Computed values

When Li2Ga2Se3S (C2) is calculated with r2SCAN, the unit cell volume (16 atoms) is 359.2 Å³. We ran r2SCAN on Ga1 Ge3 Ho4 (Pmm2) and found that its unit cell volume is 179.0 Å³, its number of formula units Z is 1 and its volume per atom is 22.37 Å³. When A-type Sc2O3 is calculated with r2SCAN, the unit cell volume (5 atoms) is 55.41 Å³. When F6 K1 Nb1 V1 (Pmmm) is calculated with r²SCAN+U+rVV10, the unit cell volume (Z = 1) is 142.0 Å³ and the volume per atom is 15.78 Å³. When sulvanite Cu3NbS4 (P-43m) is calculated with B3LYP, the unit cell volume is 183.5 Å³, the number of atoms in the cell is 8 and the volume per atom is 22.94 Å³. We ran r2SCAN on Eu1 F7 Rb1 Zr1 (Cmcm) and found that its unit cell volume (Z = 4) is 718.8 Å³. We ran r2SCAN on Hg2 S3 Sn1 (P-3m1) and found that its unit cell volume is 131.3 Å³ and its number of formula units Z is 1. We ran PET-OMat-S (machine-learned potential) on Co7 Ge3 Si3 Ti4 (R3m) and found that its unit cell volume (hexagonal axes) is 651.9 Å³, its number of formula units Z is 3 and its volume per atom is 12.78 Å³. When In2 N1 (P6_3mc) is calculated with r²SCAN+SOC, the unit cell volume (6 atoms) is 103.3 Å³. When Ca1 Co1 Y3 (Pm-3m) is calculated with r2SCAN, the unit cell volume is 153.8 Å³ and the number of formula units Z is 1. When Zr2Ta3Hg2C4 (P-3m1) is calculated with PBEsol, the unit cell volume (Z = 1) is 154.4 Å³ and the volume per atom is 14.04 Å³. We ran r2SCAN on half-Heusler HoPdSb and found that its unit cell volume (Z = 4) is 279.2 Å³. We ran r2SCAN on Be1 Co1 O2 (I-42d) and found that its unit cell volume is 141.9 Å³, its number of atoms in the cell is 16 and its volume per atom is 8.870 Å³. We ran PET-OMat-S+D3(BJ) (machine-learned potential) on NiAs-type MgTe (P6_3/mmc) and found that its unit cell volume (Z = 2) is 101.8 Å³. We ran PBEsol on Hf1 S4 V1 (P-4m2) and found that its unit cell volume is 107.6 Å³ and its number of formula units Z is 1. When Nb1 S4 V1 (Pmma) is calculated with r²SCAN+rVV10, the unit cell volume is 452.4 Å³ and the number of atoms in the cell is 24. When Cs2 Te1 (Fm-3m) is calculated with LDA, the unit cell volume is 635.9 Å³ and the number of formula units Z is 4. We ran r²SCAN+rVV10 on Nb1 Se2 Te6 W3 (Pmm2) and found that its unit cell volume (Z = 1) is 297.5 Å³. When Ba2 Pb1 (Pnma) is calculated with r2SCAN, the unit cell volume (Z = 4) is 544.1 Å³. When Ag1 Ti2 (I4/mmm) is calculated with EAM (force field), the unit cell volume is 107.4 Å³ and the number of formula units Z is 2. When Mg5 S1 Se5 Zn1 (R3) is calculated with PET-MAD-S 1.6 (machine-learned potential), the unit cell volume (hexagonal axes) is 904.9 Å³ and the number of formula units Z is 3. We ran PBEsol on Al3 N4 Sc1 (Pm-3m) and found that its unit cell volume is 73.40 Å³ and its number of formula units Z is 1. When HgCd3S2Se2 (P3m1) is calculated with PBEsol, the unit cell volume is 213.3 Å³, the number of formula units Z is 1 and the volume per atom is 26.66 Å³. We ran r²SCAN+D3(BJ)-ATM on Mo1 P3 Ta1 W1 (R3) and found that its unit cell volume (hexagonal axes, Z = 3) is 265.3 Å³. We ran r2SCAN on Co5 Ga1 Mn4 (P4/mmm) and found that its unit cell volume is 115.9 Å³, its number of atoms in the cell is 10 and its volume per atom is 11.59 Å³. We ran PBEsol on La1 Ni2 Si1 (R-3m) and found that its unit cell volume (hexagonal axes, 12 atoms) is 203.2 Å³ and its volume per atom is 16.93 Å³. We ran PBEsol on Cu2 Mn1 Se2 Si1 Te2 (Fmm2) and found that its unit cell volume (32 atoms) is 751.0 Å³. We ran rev-vdW-DF2 on Pt1 S2 (P6_3mc) and found that its unit cell volume (6 atoms) is 115.1 Å³. When Cd1 K1 Sc1 Te3 (R3m) is calculated with HSE06, the unit cell volume (hexagonal axes) is 604.8 Å³ and the number of atoms in the cell is 18. We ran r2SCAN on o-CsCu5S3 and found that its unit cell volume (Z = 2) is 337.0 Å³ and its volume per atom is 18.72 Å³. When Pb5 S1 Se3 Te1 (Imm2) is calculated with PBEsol, the unit cell volume is 577.7 Å³ and the number of formula units Z is 2. We ran PBEsol on C4 Ti3 W1 (Amm2) and found that its unit cell volume is 204.6 Å³ and its number of atoms in the cell is 16.